| formula | symmetry | theory | result |
|---|---|---|---|
| C54 TiSi₂ | - | PBE | cell volume V 339.9 Å³; number of atoms in the cell 24; volume per atom 14.16 Å³ |
| Ca₅Pt₂Bi | I4/mcm, #140 | PBE | cell volume V 917.1 Å³; number of formula units Z 4 |